Compound  Space group  Case  Functional  Remark  Valence band maximum below the vacuum level [eV]  experiment
alpha-cristobalite SiO2  P4_32_12, tetragonal  (0 0 1) facet, film 7.0 angstroms in thickness  GGA-PBEsol  -  8.11  SiO2 (amorphous): surface ionisation energy = 9.4 eV
ZnSiN2  R3m, rhombohedral  (11-20) facet, film 4.6 angstroms in thickness  vdW-DF-cx  -  5.48  -
LiInO2  I41/amd  (001) surface, 4.6 Å film  GGA-PBE  -  5.28  -
GeO2  P43212  (001) surface, 5.5 Å film  HSE06@PBE  -  9.53  -
In2GaAlP4  Cm  (010) surface, 6.0 Å film  GGA-PBEsol  -  5.41  -
Mo3S4Se2  Cm, monoclinic  2D sheet, number of layers: 2  HSE06@PBE  doubtful  4.92  -
InCl  P4/nmm, tetragonal  (0 0 1) facet  r²SCAN+rVV10  -  5.32  -
Al2AsBi  P3m1, trigonal  (11-20) facet, film 6.4 angstroms in thickness  B3LYP  -  5.16  -
ordered AlP0.5Sb0.5  R3m, rhombohedral  (11-20) facet, film 12.4 angstroms in thickness  PBE+D3  -  4.83  -